DFT results

| Compound | Space group | measured | Method | Magnetization M [μB/atom] |
|---|---|---|---|---|
| monoclinic PtNi3 | C2/m, no. 12 | Ni0.75Pt0.25 (alloy): saturation moment per atom 0.44 μB | PBEsol+SOC | 0.53 |